Simulation summary

LaPtCu (space group P6₃/mmc) by r²SCAN => unit cell volume (6 atoms) 129.2 Å³, volume per atom 21.53 Å³
GaBP₂ (space group R3m) by optPBE-vdW => volume of the conventional unit cell (hexagonal axes) 195.5 Å³, number of formula units Z 3, volume per atom 16.29 Å³